Calculated properties

Ti₂CuH₂ in I4/mmm
functional: r2SCAN
color coordinate L*: 74
CIE a*: 0.00
b* value: 6
C* value in CIELAB color space: 6

eta-Hf3N2 in R-3m
functional: r2SCAN
color coordinate L*: 76
CIE a*: 1
b* value: 5
C* value in CIELAB color space: 5

Sc6InP2S3 in C2/m
functional: r2SCAN
color coordinate L*: 69
CIE a*: 3
b* value: 7
C* value in CIELAB color space: 7

Ca₂MgIr₃Si₄ in P4̄m2
functional: r2SCAN
color coordinate L*: 79
CIE a*: 7
b* value: 10
C* value in CIELAB color space: 12